Computed values

compound; space group; method; result
tetragonal NaAgHgTe₂; P4̄m2; PET-OMAD-S (machine-learned potential); "unit cell volume 148.4 Å³; number of atoms in the cell 5"
orthorhombic BiInSe₃; Pnma; r2SCAN+rVV10; "unit cell volume 547.0 Å³; number of formula units Z 4"
orthorhombic Ir₃Co; Cmmm; PBEsol; "unit cell volume (8 atoms) 106.4 Å³; volume per atom 13.30 Å³"
tetragonal Ni₅GeAs; P4/mmm; optB86b-vdW; "unit cell volume (7 atoms) 84.79 Å³; volume per atom 12.11 Å³"
CdZnSe2; R3m; PET-OMAD-S (machine-learned potential); "unit cell volume (hexagonal axes) 302.3 Å³; number of formula units Z 3"
orthorhombic WAg; Cmme; PET-OMat-S (machine-learned potential); "unit cell volume (8 atoms) 135.0 Å³; volume per atom 16.88 Å³"
monoclinic Tl₃La₂PuTe₆; C2/m; r2SCAN+rVV10; unit cell volume (24 atoms) 881.5 Å³
rhombohedral Mn₂FeTaO₆; R3; r2SCAN+U; "unit cell volume (hexagonal axes, Z = 3) 339.6 Å³; volume per atom 11.32 Å³"
Tl2Zn3SeS4; R3m; r2SCAN+rVV10; "unit cell volume (hexagonal axes) 663.3 Å³; number of formula units Z 3"
Li2ZrF6; P-31m; PET-MAD-S 1.6+D3(BJ) (machine-learned potential); "unit cell volume 97.16 Å³; number of atoms in the cell 9"
tetragonal SrLa₅Zn₄; P4/mmm; r2SCAN; unit cell volume (10 atoms) 304.7 Å³
tetragonal Ga₄AlP₅; I4̄; PET-OMAD-S (machine-learned potential); unit cell volume (20 atoms) 403.6 Å³
orthorhombic PtGeSe; Pca2₁; HSEsol; "unit cell volume 214.4 Å³; number of formula units Z 4"
tetragonal Al₂PAs; P4̄m2; LDA; "unit cell volume 84.79 Å³; number of formula units Z 1"
cubic YFe₄Al; F4̄3m; r2SCAN; unit cell volume (24 atoms) 360.0 Å³
CoNi4Ag3; Cmmm; PBEsol; "unit cell volume 204.0 Å³; number of atoms in the cell 16"
Li2TiN2; P-3m1; LDA; "unit cell volume (5 atoms) 42.42 Å³; volume per atom 8.483 Å³"
tetragonal Rb₂MgI₄; I4/mmm; MACE-MPA-0 (machine-learned potential); "unit cell volume (14 atoms) 636.6 Å³; volume per atom 45.47 Å³"
tetragonal Cs₂SnP₂O₇; P4bm; r2SCAN+rVV10; "unit cell volume (Z = 2) 438.7 Å³; volume per atom 18.28 Å³"
tetragonal BaPt(CN)₄; P4/mcc; rev-vdW-DF2; unit cell volume (Z = 2) 420.4 Å³
orthorhombic Cu₂NiSn; Ama2; MACE-MPA-0 (machine-learned potential); "unit cell volume 222.1 Å³; number of formula units Z 4"
orthorhombic Ba₃Ru₂P₄; Immm; r2SCAN; "unit cell volume 452.0 Å³; number of atoms in the cell 18; volume per atom 25.11 Å³"
thortveitite-type In2Ge2O7; C2/m; r2SCAN; "unit cell volume 285.3 Å³; number of formula units Z 2"
cubic TiMnCoGe; F4̄3m; r2SCAN; unit cell volume (Z = 4) 192.0 Å³
Y2CoNi3Si3Ge; P-4m2; PBEsol; "unit cell volume 146.0 Å³; number of formula units Z 1"
orthorhombic Er₂NiGe₆; Amm2; r2SCAN; unit cell volume (18 atoms) 337.1 Å³
Cs2Ru4As3P; Amm2; PBEsol; "unit cell volume 463.4 Å³; number of formula units Z 2"
trigonal Tc₃N₂; P3m1; r2SCAN; "unit cell volume 55.15 Å³; number of atoms in the cell 5; volume per atom 11.03 Å³"
YOs4P12; Im-3; r2SCAN; unit cell volume (Z = 2) 527.3 Å³
tetragonal PdPb₂; I4/mcm; r2SCAN; "unit cell volume (12 atoms) 284.4 Å³; volume per atom 23.70 Å³"
triclinic K₄CuO₄; P1̄; r2SCAN; "unit cell volume 322.0 Å³; number of formula units Z 2"
hexagonal GeNb₃O₆; P6₃/mcm; r2SCAN; "unit cell volume (20 atoms) 265.2 Å³; volume per atom 13.26 Å³"